[LDA] molybdenum: volume of the unit cell = 30.20 Å³, number of atoms in the cell = 2
[r2SCAN] Sn5CdSe6 (C2/m): unit cell volume (Z = 2) = 641.8 Å³